Computed values

Formula	Space group	Case	Method	Remark	Result	lab value
SrCaPd₂Ga₄	Amm2, No. 38	-	DFT (r2SCAN)	-	energy above the hull (EAH) 41 meV/atom; cohesive energy 3.60 eV/atom; DOS(E_F) 0.44 per eV per atom; bare linear specific-heat coefficient γ_b 8.32 mJ/(mol K²); ρ 6.26 g/cm³	-
HoNiSn	P-62m, No. 189	-	DFT (r2SCAN)	4f levels left out	energy above the hull (EAH) 9 meV/atom; DOS(E_F) 0.35 per eV per atom; bare linear specific-heat coefficient γ_b 2.46 mJ/(mol K²); ρ 9.74 g/cm³; spin-orbit-corrected formation energy per atom -0.703 eV/atom	-
half-Heusler TiIrSb	F-43m, No. 216	-	DFT (r2SCAN)	-	heat capacity at constant volume (50 K) 17.4 J/(mol K); heat capacity at constant volume (100 K) 44.1 J/(mol K); heat capacity at constant volume (200 K) 64.2 J/(mol K); heat capacity at constant volume (298 K) 69.6 J/(mol K); heat capacity at constant volume (600 K) 73.5 J/(mol K); heat capacity at constant volume (1000 K) 74.4 J/(mol K)	-
chalcopyrite CdSiAs₂	-	-	DFT (r2SCAN)	-	average linear thermal expansion coefficient at room temperature 5.484 ppm/°C; Gruneisen gamma at room temperature 0.718; molar heat capacity at constant pressure and 300 K 91.12 J/(mol K); S_298.15 132.56 J/(mol K)	standard entropy 150.8 J/(mol K)
V3WNi3Si5	R3m	-	PBEsol+DMFT	-	linear specific heat coefficient γ 40.66 mJ/(mol K²)	-
LaAuAl₄Si₂	R-3m, No. 166	-	DFT (r2SCAN)	-	energy above the hull (EAH) 0.0 meV/atom; cohesive energy 4.37 eV/atom; DOS(E_F) 0.22 per eV per atom; bare linear specific-heat coefficient γ_b 4.16 mJ/(mol K²); ρ 5.08 g/cm³; spin-orbit-corrected formation energy per atom -0.501 eV/atom	-
CuCo₄O₅	P-1, No. 2	-	harmonic phonons (r²SCAN+U+rVV10, with PBEsol+U's Born charges)	-	ratio of upper to lower edge of the lowest phonon band gap (r2SCAN+U, 1 if no gap) 1; phonon zero-point energy E_ZP from r2SCAN with a Hubbard U correction 55.3 meV/atom; r2SCAN+U vibrational entropy S_vib at 298 K 209 J/(mol K); r2SCAN+U harmonic constant-volume heat capacity at 298 K 207 J/(mol K); harmonic volumetric heat capacity at 298 K (dispersion-corrected r2SCAN+U) 3.60 MJ/(m³·K)	-
ScPtCoIn	F-43m, No. 216	-	PBEsol+DMFT	-	linear specific heat coefficient γ 43.44 mJ/(mol K²)	-
MgLuNO	P4/mmm, No. 123	-	PET-OMAD-S (machine-learned potential)	-	wavenumber of the lowest-lying optical phonon at the Brillouin zone centre (negative if imaginary) 175.8 cm^-1; average linear thermal expansion coefficient at room temperature 8.288 ppm/°C; in-plane (⊥ c) coefficient of linear thermal expansion at room temperature 7.236 ppm/°C; α_c at room temperature 10.39 ppm/°C; Gruneisen gamma at room temperature 1.586; molar heat capacity at constant pressure and 300 K 82.28 J/(mol K)	-
Ge₂Sb₂S₅	P-3m1, No. 164	-	r²SCAN+rVV10	-	energy above the hull (EAH) 141 meV/atom; cohesive energy 3.42 eV/atom; DOS(E_F) 0.12 per eV per atom; bare linear specific-heat coefficient γ_b 2.52 mJ/(mol K²); ρ 4.44 g/cm³; spin-orbit-corrected formation energy per atom -0.179 eV/atom	-
CaSc₄Sb₅	Immm, No. 71	-	r²SCAN+rVV10	-	energy above the hull (EAH) 41 meV/atom; cohesive energy 4.39 eV/atom; DOS(E_F) 0.22 per eV per atom; bare linear specific-heat coefficient γ_b 5.3 mJ/(mol K²); ρ 5.23 g/cm³; spin-orbit-corrected formation energy per atom -1.085 eV/atom	-
Sc₆NiRu₂	Fmmm, No. 69	-	DFT (r2SCAN)	-	energy above the hull (EAH) 38 meV/atom; cohesive energy 5.01 eV/atom; DOS(E_F) 0.38 per eV per atom; bare linear specific-heat coefficient γ_b 8.01 mJ/(mol K²); ρ 4.99 g/cm³	-
BaCaZn₂Ge₂	P-3m1, No. 164	-	DFT (r2SCAN)	-	energy above the hull (EAH) 0.0 meV/atom; cohesive energy 3.08 eV/atom; DOS(E_F) 0.16 per eV per atom; bare linear specific-heat coefficient γ_b 2.22 mJ/(mol K²); ρ 5.15 g/cm³	-
Sr₂Co₆AlGa₃	P-6m2, No. 187	-	PBEsol+DMFT	-	linear specific heat coefficient γ 144.0 mJ/(mol K²)	-
Fe₂Co₂Ni₂GaAl	P-4m2, No. 115	-	DFT (r2SCAN)	-	energy above the hull (EAH) 61 meV/atom; cohesive energy 4.63 eV/atom; DOS(E_F) 0.46 per eV per atom; bare linear specific-heat coefficient γ_b 8.64 mJ/(mol K²); ρ 7.85 g/cm³	-
SrMg₃Ag	P2₁/m, No. 11	-	DFT (r2SCAN)	-	energy above the hull (EAH) 50 meV/atom; cohesive energy 2.08 eV/atom; DOS(E_F) 0.52 per eV per atom; bare linear specific-heat coefficient γ_b 6.10 mJ/(mol K²); ρ 3.41 g/cm³	-
CaIn(PO₄)₂	C2/m, No. 12	-	DFT (r2SCAN)	-	energy above the hull (EAH) 102 meV/atom; cohesive energy 5.23 eV/atom; DOS(E_F) 0.33 per eV per atom; bare linear specific-heat coefficient γ_b 9.4 mJ/(mol K²); ρ 3.66 g/cm³	-
BiNiO₃	R3c, No. 161	-1% strain applied along the [0001] axis	PBEsol+DMFT	-	linear specific heat coefficient γ 12.700 mJ/(mol K²)	-
CePt2	Fd-3m	-	DFT (r2SCAN)	-	energy above the hull (EAH) 0.0 meV/atom; cohesive energy 6.24 eV/atom; DOS(E_F) 0.45 per eV per atom; bare linear specific-heat coefficient γ_b 3.15 mJ/(mol K²); ρ 15.07 g/cm³; spin-orbit-corrected formation energy per atom -1.110 eV/atom	-
ZrNiGe	Pnma, No. 62	-	PBEsol+DMFT at 600 K with a fixed double counting	-	share of the density of states projected onto magnetic ions at the poorer gap edge in dynamical mean-field theory (0 if there is no gap or a wide band sets it) 0.00 %; electronic heat capacity coefficient by DMFT 1.74 mJ/(mol K²)	-
Nb₂VPd₉	P4/mmm, No. 123	-	DFT (r2SCAN)	-	energy above the hull (EAH) 41 meV/atom; cohesive energy 4.88 eV/atom; DOS(E_F) 0.23 per eV per atom; bare linear specific-heat coefficient γ_b 6.6 mJ/(mol K²); ρ 10.88 g/cm³	-
MgSc₂Sn	P4/mmm, No. 123	-	DFT (PBEsol)	-	wavenumber of the lowest-lying optical phonon at the Brillouin zone centre (negative if imaginary) 141.3 cm^-1; average linear thermal expansion coefficient at room temperature 13.50 ppm/°C; Gruneisen gamma at room temperature 1.476; molar heat capacity at constant pressure and 300 K 98.52 J/(mol K); S_298.15 133.92 J/(mol K)	-
TiRuC	Pmn2₁, No. 31	-	PBEsol+DMFT	-	linear specific heat coefficient γ 3.378 mJ/(mol K²)	-
RuRhAl	Cmcm, No. 63	-	PBEsol+DMFT	-	linear specific heat coefficient γ 9.300 mJ/(mol K²)	-